Computed values

| Formula | Symmetry | Method | Remark | Result |
|---|---|---|---|---|
| TaFeO₂Se₂ | P2/m | AM05 | - | total magnetic moment per formula unit 0.00 μB |
| TcRb₂OF₄ | Cmc2₁ | r2SCAN | - | total moment μ_tot 0.00 μB per formula unit |
| Mn₂N | P3̄1m | OFR2 | other calculations of this phase find no net moment | total magnetic moment per formula unit 4.34 μB |
| FeRbF₃ | Cmmm | r2SCAN+U | - | magnetic moment per formula unit 0.00 μB |
| HfTlTe₂ | P3̄m1 | r2SCAN | - | total magnetic moment 0.00 μB/formula unit |
| Ti₅HfN₄ | C2/m | r2SCAN+rVV10 | - | net magnetic moment 0.00 μB/formula unit |
| CuNdTe₂ | P2₁/c | r2SCAN+rVV10 | 4f moments left out | net magnetic moment per f.u. 0.00 μB |
| FePt₂Ni | P4/mmm | TM | - | net moment 4.89 μB/formula unit |
| Ni₄CuLa₅Sr₅O₂₀ | P1 | r2SCAN+U | - | magnetic moment 2.00 μB per formula unit |
| TiSi₂O₆ | I4̄2d | HSE06 | - | total magnetic moment 0.00 μB per formula unit |
| TlCrS₂O₈ | P3̄ | r2SCAN+U | - | total magnetic moment 3.0 μB per formula unit |
| SnZr₅ | P6̄2m | r2SCAN | - | net magnetic moment 0.00 μB/formula unit |
| VTiN₂ | R3̄m | r2SCAN | - | total magnetic moment 0.00 μB/formula unit |
| Hg₂Mn₄SeTe₅ | Cm | r2SCAN | another spin order may be lower | net magnetic moment 20.00 μB per formula unit |
| TiY₃O₆ | R3 | PBEsol | another spin order may be lower | magnetic moment per formula unit 1.0 μB |
| Mn2Ni2Au | P4/mbm | PBEsol | another spin order may be lower | magnetic moment per formula unit 7.53 μB |